Crystal; Space group; Case; Method; Remark; Result
BaLa2F8; C2/m; -; r²SCAN; -; "energy above the convex hull 95 meV atom⁻¹; atomisation energy per atom 5.87 eV/atom; calculated density 5.25 g cm⁻³"
zinc-blende beryllium oxide; -; holes; HSE06 with spin–orbit coupling; -; "Seebeck coefficient at 300 K and a carrier concentration of 1e+18 cm⁻³ 688 uV/K; Seebeck coefficient at 300 K and a carrier concentration of 1e+19 cm⁻³ 490 uV/K; Seebeck coefficient at 300 K and a carrier concentration of 1e+20 cm⁻³ 296 uV/K; Seebeck coefficient at 300 K and a carrier concentration of 1e+21 cm⁻³ 124 uV/K"
KBa2TcO6; P21/c; -; r²SCAN; -; "potassium electric field gradient (Vzz) 0.94 ×10²¹ V/m²; EFG asymmetry parameter η at the K site 0.54; magnitude of CQ(K) 1.37 MHz; highest NQR transition frequency for K 0.716 MHz; barium electric field gradient (Vzz) -6.63 ×10²¹ V/m²; EFG asymmetry parameter η at the Ba site 0.06"
hashemite (barium chromate); -; (210) surface, terminated by O over O and BaCrO2; r²SCAN; -; "occupied surface-state energy relative to the VBM 0.57 eV; scalar surface stress ½ Tr f (positive if tensile) 1.1 N/m"
InSiAs; Imm2; -; r2SCAN+rVV10; -; "Pugh's ductility index (B/G) 1.82; speed of longitudinal sound waves 4.97 km/s; transverse sound velocity 2.80 km/s; mean sound velocity vm 3.11 km/s; TD 317 K; κph,min 0.69 W m⁻¹ K⁻¹"
silver tetrafluoroborate; Pnma; -; r²SCAN; -; "average net Bader charge per Ag atom 0.87 e; average net Bader charge per B atom 2.52 e; average net Bader charge per F atom -0.85 e"
GaSb0.1875P0.8125/MgSe0.4375S0.5625 (substrate: GaAs(110)); -; -; HSE06 with spin–orbit coupling; -; "valence-band offset (GaSb0.1875P0.8125 minus MgSe0.4375S0.5625) 2.103 eV; calculated energy gap of GaSb0.1875P0.8125 1.537 eV; calculated energy gap of MgSe0.4375S0.5625 3.889 eV"
InGa2Al3Sb6; P3m1; -; r²SCAN; without LO-TO splitting; ω_max(Γ) 328 cm^-1
RuPtAl2; Fm-3m; -; r²SCAN; -; "DOS at EF with SOC 0.26 per eV per atom; atomization energy per atom with SOC 5.57 eV/atom"
Mg2CdO3; Cc; -; r²SCAN; -; "one-dimensional r.m.s. amplitude of vibration of magnesium atoms at 0 K 0.050 Å; one-dimensional r.m.s. amplitude of vibration of cadmium atoms at 0 K 0.040 Å; one-dimensional r.m.s. amplitude of vibration of oxygen atoms at 0 K 0.055 Å"
C13H11NS2; P-1; -; HSE06; -; "calculated minimum direct band gap 3.06 eV; bandgap calculated with spin–orbit coupling (SOC) 2.95 eV"
ZnCd3O4; P-43m; -; PET-MAD-S 1.6 (machine-learned potential); -; volume per atom 15.0 Å³ per atom